Compound; Symmetry; System; Functional; Remark; Result
Y2AgSn; Fm-3m; -; PET-OMat-S (machine-learned potential); without LO-TO splitting; highest phonon wavenumber at q = 0 (without LO–TO splitting) 147 1/cm
Co2TiGa; Fm-3m; -; r2SCAN meta-GGA; -; "frequency-pressure slope of the highest phonon mode 2.5 cm-1/GPa; −d ln ω_max/d ln V 1.54; smallest Gruneisen parameter of phonon modes at 50 cm-1 and above 1.54; elastic bulk modulus 175 GPa"
Mn2Te3Se; Pm; -; r2SCAN+rVV10; -; 46 component of the elastic stiffness tensor in Voigt notation 7.1 GPa
MgZn2Te3; Cc; Mg vacancy; HSE06 hybrid DFT; -; "(1−/2−) double acceptor level above the valence band 0.78 eV; (1−/2−) double acceptor level below the conduction band 1.81 eV"